Calculations on the (011) surface of CaAg2 (space group Imma) (ending in Ag over CaAg) with DFT-r2SCAN yield a mean of the two principal surface stresses (tension positive) of 0.5 N/m.